Computed values

formula & symmetry & case & functional & remark & result \\
\hline
RbZnP & P-6m2 & - & r2SCAN+D3(BJ)+SOC & - & hole mass (harmonic mean over directions) 0.261 m_e \\
Mg2Zn3S2Se3 & Imm2 & +2% biaxial strain in the (010) plane, other dimensions held & vdW-DF2 & - & hole mass (harmonic mean over directions) 0.429 m_e \\
MgMoN₂ & P6₃/mmc & - & DFT-LDA & - & hole mass (harmonic mean over directions) 0.396 m_e \\
lithium metatantalate & Pm-3m & - & DFT-LDA & doubtful & hole mass (harmonic mean over directions) 1.627 m_e \\
MgCd₂Zn₃S₆ & P3m1 & - & r2SCAN meta-GGA & - & hole mass (harmonic mean over directions) 0.596 m_e \\
Mg₃CdO₄ & Cmmm & - & SG4 & doubtful & hole mass (harmonic mean over directions) 1.360 m_e \\
CaPbSe2 & R-3m & - & GLLB-SC & - & hole mass (harmonic mean over directions) 0.357 m_e \\
HgZn₃SSe₃ & P3m1 & - & r2SCAN meta-GGA & - & hole mass (harmonic mean over directions) 0.295 m_e \\
BaSrZr2O6 & Amm2 & - & WC & doubtful & hole mass (harmonic mean over directions) 1.204 m_e \\
Sc₃InGa₂N₆ & P3m1 & - & DFT (PBEsol) & - & hole mass (harmonic mean over directions) 0.488 m_e \\
GeGaF₅ & C2/c & - & r2SCAN meta-GGA & doubtful & hole mass (harmonic mean over directions) 8.308 m_e \\
ScAgS₂ & C2 & - & DFT (PBEsol) & - & hole mass (harmonic mean over directions) 0.603 m_e; shear modulus (Hill average) 24.06 GPa; Young's modulus (Hill average) 64.79 GPa; Poisson's ratio (Hill average) 0.346; longitudinal speed of sound in a polycrystal 4.626 km/s \\